Calculated properties

When hexagonal tantalum titanium nitride Ta₂Ti₃N₅ [P6̄m2] is calculated with PBEsol, the formation energy is -1.49 eV/atom. When Li2Ca2NdLuF12 [P3] is calculated with r²SCAN0, the formation energy is -4.16 eV/atom. When orthorhombic AuBPAs [Pmm2] is calculated with r2SCAN, the formation energy is -0.07 eV/atom. We ran PBEsol on rhombohedral Ga₇P₃AsSb₃ [R3m] and found that its formation energy is -0.20 eV/atom.